Compound & Space group & Theory & Result \\
\hline
MgIn$_{5}$Te$_{8}$ (magnesium indium telluride) & C2, No. 5 & r²SCAN+rVV10 & electron occupation of the 5s subshell per indium atom 1.2; occupied In 5s band center relative to the Fermi level -7.09 eV; electron occupation of the 5p subshell per indium atom 1.7; electron occupation of the 5s subshell per tellurium atom 1.7; occupied Te 5s band center relative to the Fermi level -12.34 eV; electron occupation of the 5p subshell per tellurium atom 4.4 \\
C$_{6}$H$_{16}$I$_{4}$N$_{2}$Pb & P2$_{1}$/c, No. 14 & r²SCAN+rVV10 & electron occupation of the 2p subshell per nitrogen atom 4.0; occupied N 2p band centre relative to the VBM -8.92 eV; electron occupation of the 1s subshell per hydrogen atom 0.7; occupied H 1s band centre relative to the VBM -7.20 eV; electron occupation of the 6s subshell per lead atom 2.0; occupied Pb 6s band centre relative to the VBM -6.92 eV \\